DFT results

Calculations on In substituting for Zn in Hf3ZnO (Cmcm) (1 in 6) with hybrid DFT (HSE06) yield a N(E) within ~0.4 eV of EF of 0.392 states/eV per atom.

With DFT (r2SCAN), we obtain for CePd2Zn3 (P6/mmm) a N(E) within ~0.4 eV of EF of 1.074 states/eV per atom, a spin polarization near EF of 50.61 % and a maximum spin magnetic moment on a single atom of 0.940 Bohr magnetons.

Calculations on a substitutional Zr impurity at the Sc site (Zr_{Sc}) (6-fold site) in Sc7Cl12 (#148) (1 in 14) with optPBE-vdW yield a N(E) within ~0.4 eV of EF of 0.721 states/eV per atom.

Calculations on a neutral Ge vacancy (V_{Ge}) (site 2 of 7) in Sn5Si2Ge7 (#160) (42-atom cell) with hybrid DFT (HSE06) (remark: doubtful: a label or description may not fit the structure that was computed) yield a N(E) within ~0.4 eV of EF of 0.164 states/eV per atom.

With DFT (PBEsol), we obtain for ReTe2 (P-6m2) (on the lattice of WTe2) a N(E) within ~0.4 eV of EF of 0.948 states/eV per atom and a spin polarization near EF of 10.91 %.

Calculations on HfZr5Se6 (P-62m) with TM yield a N(E) within ~0.4 eV of EF of 0.430 states/eV per atom.

With DFT (PBEsol), we obtain for PtFeNb2Ta2 (#67) (1 + 1 superlattice) a N(E) within ~0.4 eV of EF of 0.971 states/eV per atom, a G_Hill of 68.14 GPa, a Hill-averaged Young's modulus of 186.1 GPa, a Voigt-Reuss-Hill Poisson ratio ν_VRH of 0.365, a vL (polycrystal) of 4.864 km/s and an aggregate shear-wave velocity VS of 2.239 km/s.

With DFT (r2SCAN), we obtain for HfCr2N (Cm) (remark: doubtful) a N(E) within ~0.4 eV of EF of 0.587 states/eV per atom, a spin polarization near EF of 4.57 %, a maximum spin magnetic moment on a single atom of 2.952 Bohr magnetons and an energy relative to the Cmmm ordering of -68.78 meV/atom.

With DFT (r2SCAN), we obtain for CoSi2 (Pnnm) a N(E) within ~0.4 eV of EF of 0.376 states/eV per atom.

With N12, we obtain for a neutral Al vacancy (V_{Al}) (14-fold site) in Al3CuPd2 (#164) (36-atom cell) a N(E) within ~0.4 eV of EF of 0.251 states/eV per atom.

With DFT (r2SCAN), we obtain for PdScLa2O6 (#12) a N(E) within ~0.4 eV of EF of 0.249 states/eV per atom.

With DFT (r2SCAN), we obtain for Sn6Cu3Co (#14) a N(E) within ~0.4 eV of EF of 0.442 states/eV per atom.